First-principles data

Task: estimate the r2SCAN+U+rVV10 result for monoclinic RbAgMn2Br6 (space group C2/c, monoclinic).
Answer: first-neighbor distance r(Mn–Br) 2.49 Å, first-neighbor distance r(Ag–Br) 2.63 Å and first-neighbor distance r(Rb–Br) 3.28 Å

Q: What does r2SCAN+D3(BJ)-ATM give for monoclinic ordered Li3AcAs1.5P0.5 (space group Cm, monoclinic)?
A: The ΔH_f is -1.17 eV/atom.

Task: estimate the r2SCAN+rVV10 result for triclinic Rb4Fe2S5(001) surface (space group P-1, triclinic) (outermost layer S, subsurface Rb, from the bulk band edges).
Answer: VBM depth below vacuum 3.81 eV

Q: What does r2SCAN give for tetragonal Zn2AuInS4 (space group I-42m, tetragonal)?
A: The average Bader volume per Zn atom is 13.3 Å^3, the average Bader volume per Au atom is 25.4 Å^3, the average Bader volume per In atom is 18.4 Å^3 and the average Bader volume per S atom is 25.8 Å^3.

Q: What does HSE06 give for substitutional tin on the antimony site (SnSb) in monoclinic Pt4Pd3Sb (space group C2/m, monoclinic) (substitution level 1/4) (remark: doubtful: the k-mesh, or the interpolation on it, may be too coarse)?
A: The DOS within ~0.4 eV of E_F is 0.682 states/eV per atom.

Q: What does r2SCAN + spin-orbit coupling give for hexagonal Sc6MnSb2 (space group P-62m, hexagonal)?
A: The spin-only magnetisation is 0.07 T.

Q: What does r2SCAN with HSE06 band edges give for the hydrogen interstitial (H_i) in tetragonal Cu2AlBS4 (space group I-4, tetragonal) (under the most favorable growth conditions for the defect)?
A: The formation energy in the +1 charge state with the Fermi level at the valence band maximum is 0.90 eV, the formation energy in the 0 charge state with the Fermi level at the valence band maximum is 2.20 eV and the formation energy in the -1 charge state with the Fermi level at the valence band maximum is 3.28 eV.

Task: estimate the r2SCAN result for LaWN3 (space group Amm2).
Answer: Drude plasma frequency 1.36 eV, root mean square (RMS) electron velocity on the Fermi surface 3.53 ×10⁵ m/s, ρ·λ 130 ×10⁻¹⁶ Ω m², minimum plasma energy ħω_p 0.13 eV, max. plasma freq. 1.69 eV and resistivity scaling figure of merit ρλ for the best axis 85.0 ×10⁻¹⁶ Ω m²